DFT results

Within r²SCAN+rVV10, RbScAu2Sb2 [P-3m1] is found to have a conventional cell volume of 163.8 Å³ and a number of formula units Z of 1.
InAlO₃ [Imma] was studied in vdW-DF, where its conventional cell volume equals 213.3 Å³, its number of atoms in the cell equals 20 and its volume per atom equals 10.66 Å³.
Within DFT-r2SCAN, CaAgO2 [Cmme] is found to have a conventional cell volume of 212.2 Å³ and a number of formula units Z of 4.
HgGaAlS₄ [I4̄] was studied in DFT-r2SCAN, where its conventional cell volume equals 319.2 Å³, its number of formula units Z equals 2 and its volume per atom equals 22.80 Å³.
Within SCAN+rVV10, Ga₂Se₅ [I4/m] is found to have a conventional cell volume of 343.4 Å³, a number of formula units Z of 2 and a volume per atom of 24.53 Å³.
Within BEEF-vdW, Hf₂SiC [P6₃/mmc] is found to have a conventional cell volume of 124.3 Å³ and a number of formula units Z of 2.
PtCu₂Al [P4/mmm] was studied in MACE-MPA-0 (machine-learned potential), where its conventional cell volume equals 53.21 Å³ and its number of formula units Z equals 1.
MnGe₂Br₆ [C2/m] was studied in r²SCAN+U+rVV10, where its conventional cell volume equals 511.9 Å³, its number of atoms in the cell equals 18 and its volume per atom equals 28.44 Å³.
Within r²SCAN+rVV10, CsAuO [I4/mmm] is found to have a conventional cell volume of 624.7 Å³, a number of atoms in the cell of 24 and a volume per atom of 26.03 Å³.
YAl₄N₅ [C2/m] was studied in PET-OMat-S (machine-learned potential), where its conventional cell volume (20 atoms) equals 198.7 Å³.
Within vdW-DF-C09, luzonite-type InGa₃As₄ is found to have a conventional cell volume (8 atoms) of 196.8 Å³.
Within r²SCAN+U, CdNi₂F₇ [C2/c] is found to have a conventional cell volume of 534.8 Å³ and a number of atoms in the cell of 40.